Within HSE06 hybrid DFT, F5 Fe1 Na2 (C2/c) is found to have a unit cell volume (32 atoms) of 433.9 Å³ and a volume per atom of 13.56 Å³.